DFT results

DFT (r2SCAN) run on Li₂TcI₆ (lithium technetium iodide) (P3̄1m) finished: shear modulus of elasticity = 11 GPa, modulus of elasticity in tension = 27 GPa
DFT (r2SCAN) run on HfCo2Ga5 (I4/mmm) finished: shear modulus of elasticity = 77.6 GPa, modulus of elasticity in tension = 195 GPa, Poisson ratio = 0.25, crystal density = 9.42 g/cm3, hydrostatic bulk modulus = 132 GPa, Ranganathan–Ostoja-Starzewski anisotropy index = 0.11
DFT (r2SCAN) run on SrCaPdPt intermetallic (Amm2) finished: shear modulus of elasticity = 24.8 GPa, modulus of elasticity in tension = 64.4 GPa, Poisson ratio = 0.30, crystal density = 7.18 g/cm3, hydrostatic bulk modulus = 52.6 GPa, Ranganathan–Ostoja-Starzewski anisotropy index = 0.27
DFT (r2SCAN) run on Sc2Cr4Al3C3 (C2/c) finished: shear modulus of elasticity = 113 GPa, modulus of elasticity in tension = 267 GPa, Poisson ratio = 0.18, crystal density = 4.51 g/cm3, hydrostatic bulk modulus = 139 GPa, Ranganathan–Ostoja-Starzewski anisotropy index = 0.05
DFT (r2SCAN) run on Ni₃Ge (nickel germanide) (P6₃/mmc) finished: shear modulus of elasticity = 73.1 GPa, modulus of elasticity in tension = 197 GPa
DFT (r2SCAN) run on ZnGa₇Al₄ intermetallic (P1̄) finished: shear modulus of elasticity = 10.4 GPa, modulus of elasticity in tension = 29.6 GPa, Poisson ratio = 0.43, crystal density = 5.49 g/cm3, hydrostatic bulk modulus = 69.0 GPa, Ranganathan–Ostoja-Starzewski anisotropy index = 0.52
DFT (r2SCAN) run on Nb6RhPd (I4/mmm) finished: shear modulus of elasticity = 40.4 GPa, modulus of elasticity in tension = 113 GPa, Poisson ratio = 0.40, crystal density = 9.30 g/cm3, hydrostatic bulk modulus = 194 GPa, Ranganathan–Ostoja-Starzewski anisotropy index = 0.88
DFT (r2SCAN) run on SnCuTeO₆ (C2/c) finished: shear modulus of elasticity = 46.0 GPa, modulus of elasticity in tension = 119 GPa, Poisson ratio = 0.29, crystal density = 6.34 g/cm3, hydrostatic bulk modulus = 82.1 GPa, Ranganathan–Ostoja-Starzewski anisotropy index = 1.9
DFT (r2SCAN) run on Ca₂ScZn₃ intermetallic (Cmmm) finished: shear modulus of elasticity = 30.4 GPa, modulus of elasticity in tension = 75.3 GPa, Poisson ratio = 0.24, crystal density = 4.02 g/cm3, hydrostatic bulk modulus = 47.6 GPa, Ranganathan–Ostoja-Starzewski anisotropy index = 0.85
DFT (r2SCAN) run on CaLaAuIn intermetallic (F4̄3m) finished: shear modulus of elasticity = 17.4 GPa, modulus of elasticity in tension = 47.0 GPa, Poisson ratio = 0.36, crystal density = 7.40 g/cm3, hydrostatic bulk modulus = 54.2 GPa, Ranganathan–Ostoja-Starzewski anisotropy index = 1.7
DFT (r2SCAN) run on Ti4TaIr (C2/m) finished: shear modulus of elasticity = 66.7 GPa, modulus of elasticity in tension = 176 GPa, Poisson ratio = 0.32, crystal density = 9.59 g/cm3, hydrostatic bulk modulus = 163 GPa, Ranganathan–Ostoja-Starzewski anisotropy index = 0.11
DFT (r2SCAN) run on Mg₄Ti₇N₁₂ (magnesium titanium nitride) (C2) finished: shear modulus of elasticity = 146 GPa, modulus of elasticity in tension = 351 GPa